DFT results

At the DFT (r2SCAN) level, a neutral Ba-on-Sr antisite in BaSrTe2 in R3m (28-atom cell, from the pure elements) shows a ΔEf of -0.07 eV.

According to DFT (r2SCAN), a neutral missing B atom in YB₄ in P4/mbm (B-rich chemical potentials, position 8j, (x, y, z) = (0.04, 0.18, 0.5)) has a ΔEf of 2.91 eV.

According to DFT (r2SCAN), a neutral missing In atom in Sc₂CoIn in P4/mmm (In-rich) has a ΔEf of 2.00 eV.

At the DFT-PBEsol level, a neutral Ca interstitial in Ca2Ru2O7 in Imma (44-atom cell, from the pure elements) (remark: doubtful) shows a ΔEf of -2.82 eV.